Crystal, Space group, Functional, Result
Cr3N2, R-3m, MS0, conventional cell volume (hexagonal axes) 130.7 Å³; number of formula units Z 3; volume per atom 8.711 Å³
potassium hexafluorostannate (K2SnF6), Fm-3m, PET-OMat-S (machine-learned potential), unit cell volume (Z = 4) 655.7 Å³
BeCu2GeS4, I-4, hybrid DFT (HSE06), unit cell volume (Z = 2) 276.6 Å³; volume per atom 17.29 Å³
LaYCu2O4, P-3m1, DFT (PBEsol), volume of the unit cell (8 atoms) 131.2 Å³
Hf2V2CN3, C2/m, PET-MAD-S 1.6 (machine-learned potential), unit-cell volume (16 atoms) 165.9 Å³
ordered InAs0.25Sb0.75, Amm2, WC, cell volume 536.6 Å³; number of atoms in the cell 16
BaPdO2, Pnma, DFT (r2SCAN), unit-cell volume (Z = 4) 301.1 Å³
AuCu3-type LuPt3, -, "PET-OMATPES (a learned potential that was trained on r2SCAN), at its own relaxed structure and not DFT's", volume of the conventional unit cell (Z = 1) 66.28 Å³
ZrAg2In, F-43m, DFT (LDA), conventional cell volume (16 atoms) 292.1 Å³; volume per atom 18.26 Å³
RbAuSe, Cmcm, DFT (PBEsol), conventional cell volume 383.8 Å³; number of formula units Z 4; volume per atom 31.98 Å³
SrRu3O9, P21/m, DFT (r2SCAN), unit-cell volume (26 atoms) 316.9 Å³
Li3Pd, Fm-3m, DFT (PBE), unit-cell volume (Z = 4) 235.5 Å³; volume per atom 14.72 Å³
SrPdZn4, F-43m, DFT (PBEsol), unit cell volume 399.0 Å³; number of atoms in the cell 24
HgNO3I, Pnma, MACE-MPA-0+D3(BJ) (machine-learned potential), cell volume V (24 atoms) 476.1 Å³
Au2Mn, C2/m, BEEF-vdW, unit cell volume 105.3 Å³; number of atoms in the cell 6
Hf2TiAl3, P63/mmc, MACE-MPA-0 (machine-learned potential), conventional cell volume 214.1 Å³; number of atoms in the cell 12